compound; theory; calculated band gap of LaOCl [eV]
LaOCl on BiTeBr; HSE06 with r2SCAN's spin-orbit shift; 5.90